Simulation summary

According to r²SCAN, Ag3SeF2 [Immm] has a reflectance at a wavelength of 450 nm of 21 %, a reflectance at a wavelength of 550 nm of 27 %, a reflectance at a wavelength of 633 nm of 36 % and a reflectance at a wavelength of 650 nm of 38 %.
At the r²SCAN level, SnInZn [P-1] shows a reflectance at a wavelength of 450 nm of 85 %, a reflectance at a wavelength of 550 nm of 84 %, a reflectance at a wavelength of 633 nm of 85 % and a reflectance at a wavelength of 650 nm of 85 %.
According to r²SCAN, CaLa3In12 [P4/mmm] has a reflectance at a wavelength of 450 nm of 71 %, a reflectance at a wavelength of 550 nm of 77 %, a reflectance at a wavelength of 633 nm of 77 % and a reflectance at a wavelength of 650 nm of 77 %.
According to r²SCAN, SnNi9Sc2 [P4/mmm] has a reflectance at a wavelength of 450 nm of 52 %, a reflectance at a wavelength of 550 nm of 61 %, a reflectance at a wavelength of 633 nm of 64 % and a reflectance at a wavelength of 650 nm of 64 %.
At the r²SCAN level, AlCuPd4 [C2/m] shows a reflectance at a wavelength of 450 nm of 53 %, a reflectance at a wavelength of 550 nm of 60 %, a reflectance at a wavelength of 633 nm of 63 % and a reflectance at a wavelength of 650 nm of 64 %.
According to r²SCAN, NbVAl2 [I4/mmm] has a reflectance at a wavelength of 450 nm of 51 %, a reflectance at a wavelength of 550 nm of 51 %, a reflectance at a wavelength of 633 nm of 56 % and a reflectance at a wavelength of 650 nm of 58 %.
At the r²SCAN level, Pd2Ge [P4/nmm] shows a reflectance at a wavelength of 450 nm of 49 %, a reflectance at a wavelength of 550 nm of 53 %, a reflectance at a wavelength of 633 nm of 62 % and a reflectance at a wavelength of 650 nm of 64 %.
According to r²SCAN, Ca4PdPt3 [P4/mmm] has a reflectance at a wavelength of 450 nm of 59 %, a reflectance at a wavelength of 550 nm of 70 %, a reflectance at a wavelength of 633 nm of 75 % and a reflectance at a wavelength of 650 nm of 75 %.